HfTi2Rh (P4/mmm) | DFT (r2SCAN) | unscreened plasma energy of free electrons 3.83 eV | least unscreened plasma energy over polarisations 3.41 eV | lowest plasmon 9.73 eV | plasmonic quality −ε1/ε2 at 633 nm 0.20 | sunlight absorbed by an opaque piece 39 % | daylight through a 10 nm film 22 %
PdSn (P63/mmc) | DFT (r2SCAN) | unscreened plasma energy of free electrons 7.36 eV | least unscreened plasma energy over polarisations 5.98 eV | lowest plasmon 13.62 eV | plasmonic quality −ε1/ε2 at 633 nm 0.60 | sunlight absorbed by an opaque piece 29 %
ScZrAu (Pnma) | DFT (r2SCAN) | unscreened plasma energy of free electrons 1.14 eV | least unscreened plasma energy over polarisations 0.99 eV | lowest plasmon 4.99 eV | width of clear window above plasmon 0.00 eV | sunlight absorbed by an opaque piece 46 % | daylight through a 10 nm film 27 %
Sr3Ni2Ga3 (C2/m) | DFT (r2SCAN) | unscreened plasma energy of free electrons 3.93 eV | least unscreened plasma energy over polarisations 2.84 eV | lowest plasmon 11.32 eV | plasmonic quality −ε1/ε2 at 633 nm 0.43 | sunlight absorbed by an opaque piece 38 % | daylight through a 10 nm film 38 %
EuZrS3 (Pnma) | DFT (r2SCAN) | unscreened plasma energy of free electrons 0.48 eV | least unscreened plasma energy over polarisations 0.14 eV | lowest plasmon 17.93 eV | sunlight absorbed by an opaque piece 74 % | daylight through a 10 nm film 72 % | width of hyperbolic range 0.00 eV
ScMo (Imma) | DFT (r2SCAN) | unscreened plasma energy of free electrons 4.06 eV | least unscreened plasma energy over polarisations 2.69 eV | lowest plasmon 9.60 eV | sunlight absorbed by an opaque piece 44 % | daylight through a 10 nm film 18 % | width of hyperbolic range 0.00 eV
Ti4AuZnN2 (P-6m2) | DFT (r2SCAN) | unscreened plasma energy of free electrons 2.65 eV | least unscreened plasma energy over polarisations 1.74 eV | lowest plasmon 14.78 eV | plasmonic quality −ε1/ε2 at 633 nm 0.02 | sunlight absorbed by an opaque piece 42 % | daylight through a 10 nm film 25 %
TiNb7 (I4/mmm) | DFT (r2SCAN) | unscreened plasma energy of free electrons 6.50 eV | least unscreened plasma energy over polarisations 5.92 eV | lowest plasmon 10.51 eV | plasmonic quality −ε1/ε2 at 633 nm 0.22 | sunlight absorbed by an opaque piece 30 % | daylight through a 10 nm film 25 %
Sr4Bi2Sb (I-42d) | r2SCAN+rVV10 | unscreened plasma energy of free electrons 1.67 eV | lowest plasmon 11.86 eV | sunlight absorbed by an opaque piece 69 % | daylight through a 10 nm film 55 % | width of hyperbolic range 0.00 eV | mean interband ε2 from 800 to 2500 nm 8.1
BaAg2As2 (I4/mmm) | DFT (r2SCAN) | unscreened plasma energy of free electrons 2.50 eV | least unscreened plasma energy over polarisations 2.27 eV | lowest plasmon 11.85 eV | sunlight absorbed by an opaque piece 58 % | width of hyperbolic range 0.00 eV
Sc6SnSe5 (C2/m) | DFT (r2SCAN) | unscreened plasma energy of free electrons 4.05 eV | least unscreened plasma energy over polarisations 3.91 eV | lowest plasmon 17.73 eV | sunlight absorbed by an opaque piece 52 % | daylight through a 10 nm film 41 % | width of hyperbolic range 0.00 eV
Ir2TiAl (I4/mmm) | DFT (r2SCAN) | unscreened plasma energy of free electrons 4.87 eV | least unscreened plasma energy over polarisations 1.29 eV | lowest plasmon 20.38 eV | interband onset 1.15 eV | sunlight absorbed by an opaque piece 44 % | daylight through a 10 nm film 18 %
LaAu2Ge2 (I4/mmm) | DFT (r2SCAN) | unscreened plasma energy of free electrons 4.93 eV | least unscreened plasma energy over polarisations 4.77 eV | lowest plasmon 12.99 eV | sunlight absorbed by an opaque piece 44 % | daylight through a 10 nm film 23 % | width of hyperbolic range 0.00 eV
Pd3AuTe6 (R3) | r2SCAN+rVV10 | unscreened plasma energy of free electrons 3.64 eV | least unscreened plasma energy over polarisations 3.53 eV | lowest plasmon 16.91 eV | plasmonic quality −ε1/ε2 at 633 nm 0.29 | sunlight absorbed by an opaque piece 34 % | daylight through a 10 nm film 23 %
BiIn2TeO8 (Cmmm) | DFT (r2SCAN) | unscreened plasma energy of free electrons 2.57 eV | least unscreened plasma energy over polarisations 0.57 eV | lowest plasmon 1.75 eV | interband onset 2.03 eV | width of clear window above plasmon 0.28 eV | sunlight absorbed by an opaque piece 74 %
Ca12PdZn6 (Im-3) | DFT (r2SCAN) | unscreened plasma energy of free electrons 2.41 eV | lowest plasmon 9.80 eV | plasmonic quality −ε1/ε2 at 633 nm 1.3 | sunlight absorbed by an opaque piece 28 % | daylight through a 10 nm film 48 % | mean interband ε2 from 800 to 2500 nm 38
Ba2CaAu3Bi4 (P-4m2) | r2SCAN+rVV10 | unscreened plasma energy of free electrons 3.52 eV | least unscreened plasma energy over polarisations 1.26 eV | lowest plasmon 10.82 eV | sunlight absorbed by an opaque piece 52 % | daylight through a 10 nm film 29 % | width of hyperbolic range 0.15 eV
Ca2LaMg (P4mm) | DFT (r2SCAN) | unscreened plasma energy of free electrons 2.24 eV | least unscreened plasma energy over polarisations 1.29 eV | lowest plasmon 9.58 eV | plasmonic quality −ε1/ε2 at 633 nm 0.87 | sunlight absorbed by an opaque piece 37 % | daylight through a 10 nm film 41 %
Mg2Au3Sn (P4/mmm) | DFT (r2SCAN) | unscreened plasma energy of free electrons 6.27 eV | least unscreened plasma energy over polarisations 5.35 eV | lowest plasmon 10.71 eV | plasmonic quality −ε1/ε2 at 633 nm 1.4 | sunlight absorbed by an opaque piece 21 % | daylight through a 10 nm film 18 %
orthorhombic BaNi2P4 | DFT (r2SCAN) | unscreened plasma energy of free electrons 3.52 eV | least unscreened plasma energy over polarisations 3.10 eV | lowest plasmon 14.18 eV | sunlight absorbed by an opaque piece 55 % | daylight through a 10 nm film 36 % | width of hyperbolic range 0.00 eV
CaHfPd2 (P4/mmm) | DFT (r2SCAN) | unscreened plasma energy of free electrons 4.91 eV | least unscreened plasma energy over polarisations 4.36 eV | lowest plasmon 11.31 eV | plasmonic quality −ε1/ε2 at 633 nm 0.71 | sunlight absorbed by an opaque piece 39 % | daylight through a 10 nm film 47 %
Sc4MgRu2Ga (R-3m) | DFT (r2SCAN) | unscreened plasma energy of free electrons 2.96 eV | least unscreened plasma energy over polarisations 2.79 eV | lowest plasmon 14.29 eV | sunlight absorbed by an opaque piece 47 % | daylight through a 10 nm film 22 % | width of hyperbolic range 0.00 eV
YRhSi3 (Cmmm) | DFT (r2SCAN) | unscreened plasma energy of free electrons 4.00 eV | least unscreened plasma energy over polarisations 2.91 eV | lowest plasmon 17.55 eV | sunlight absorbed by an opaque piece 49 % | daylight through a 10 nm film 34 % | width of hyperbolic range 0.00 eV
VRh5Ir6 (Immm) | DFT (r2SCAN) | unscreened plasma energy of free electrons 5.23 eV | least unscreened plasma energy over polarisations 4.71 eV | plasmonic quality −ε1/ε2 at 633 nm 0.67 | sunlight absorbed by an opaque piece 20 % | daylight through a 10 nm film 8 % | width of hyperbolic range 0.00 eV
Sc4RuCu2In (R-3m) | DFT (r2SCAN) | unscreened plasma energy of free electrons 4.01 eV | least unscreened plasma energy over polarisations 3.49 eV | lowest plasmon 12.85 eV | sunlight absorbed by an opaque piece 44 % | daylight through a 10 nm film 30 % | width of hyperbolic range 0.00 eV
Mg3RhIr2Sn3 (P-62m) | DFT (r2SCAN) | unscreened plasma energy of free electrons 4.37 eV | least unscreened plasma energy over polarisations 3.76 eV | lowest plasmon 16.58 eV | plasmonic quality −ε1/ε2 at 633 nm 0.21 | sunlight absorbed by an opaque piece 41 % | daylight through a 10 nm film 36 %
Y3Rh3Ga8 (Immm) | DFT (r2SCAN) | unscreened plasma energy of free electrons 3.11 eV | least unscreened plasma energy over polarisations 2.30 eV | lowest plasmon 14.26 eV | sunlight absorbed by an opaque piece 44 % | daylight through a 10 nm film 24 % | width of hyperbolic range 0.00 eV
Sr2NiGe3 (Fmmm) | DFT (r2SCAN) | unscreened plasma energy of free electrons 3.21 eV | least unscreened plasma energy over polarisations 1.87 eV | lowest plasmon 12.76 eV | sunlight absorbed by an opaque piece 55 % | daylight through a 10 nm film 38 % | width of hyperbolic range 0.00 eV
ScCu6In6 (Immm) | DFT (r2SCAN) | unscreened plasma energy of free electrons 5.15 eV | least unscreened plasma energy over polarisations 4.91 eV | lowest plasmon 12.26 eV | sunlight absorbed by an opaque piece 34 % | daylight through a 10 nm film 14 % | width of hyperbolic range 0.00 eV
Ca2Ge2Si (C2/m) | DFT (r2SCAN) | unscreened plasma energy of free electrons 2.11 eV | least unscreened plasma energy over polarisations 1.66 eV | lowest plasmon 14.01 eV | sunlight absorbed by an opaque piece 54 % | daylight through a 10 nm film 33 % | width of hyperbolic range 0.00 eV
ZrPd5Sn (P4/mmm) | DFT (r2SCAN) | unscreened plasma energy of free electrons 2.83 eV | least unscreened plasma energy over polarisations 2.67 eV | lowest plasmon 9.61 eV | sunlight absorbed by an opaque piece 41 % | daylight through a 10 nm film 12 % | width of hyperbolic range 0.00 eV
Y3NiGa10 (Pmmm) | DFT (r2SCAN) | unscreened plasma energy of free electrons 3.77 eV | least unscreened plasma energy over polarisations 2.36 eV | lowest plasmon 14.49 eV | sunlight absorbed by an opaque piece 42 % | daylight through a 10 nm film 18 % | width of hyperbolic range 0.00 eV